DFT results

Compound; Space group; Theory; Correction by diffusion Monte Carlo to the cohesive energy [eV per atom]
β-Si3N4; P63/m; diffusion Monte Carlo on cohesion (with LDA's fixed nodes, against r²SCAN); 0.09
Ca6ZrS8; Fm-3m; diffusion Monte Carlo on cohesion (with LDA's fixed nodes, against r²SCAN); -0.14
B4AsP3; P-43m, cubic; diffusion Monte Carlo on cohesion (with LDA's fixed nodes, against r²SCAN+rVV10); -0.20
Sb(SO4)F3; P212121, orthorhombic; diffusion Monte Carlo on cohesion (with LDA's fixed nodes, against r²SCAN+rVV10); -0.09